Crystal  Space group  Theory  Result
Ag2In5La4  P2/m  r²SCAN  La 5d partial density of states at the Fermi level per eV per La atom 1.16; La 4f partial density of states at the Fermi level per eV per La atom 0.12; Ag 4d partial density of states at the Fermi level per eV per Ag atom 0.047; In 5s partial density of states at the Fermi level per eV per In atom 0.043; In 5p partial density of states at the Fermi level per eV per In atom 0.51
NdNiO3  Pnma  r²SCAN+U  Nd 5d partial density of states at the Fermi level per eV per Nd atom 0.009; Ni 3d partial density of states at the Fermi level per eV per Ni atom 0.17; O 2p partial density of states at the Fermi level per eV per O atom 0.13
Nb2Se4TaTe2  P3m1  r²SCAN+rVV10  Ta 5d partial density of states at the Fermi level per eV per Ta atom 0.82; Nb 4d partial density of states at the Fermi level per eV per Nb atom 0.95; Te 5s partial density of states at the Fermi level per eV per Te atom 0.007; Te 5p partial density of states at the Fermi level per eV per Te atom 0.22; Se 4p partial density of states at the Fermi level per eV per Se atom 0.11
AlIrSc4Zn2  R-3m  r²SCAN  Sc 3d partial density of states at the Fermi level per eV per Sc atom 0.74; Ir 5d partial density of states at the Fermi level per eV per Ir atom 0.15; Zn 3d partial density of states at the Fermi level per eV per Zn atom 0.018; Al 3p partial density of states at the Fermi level per eV per Al atom 0.29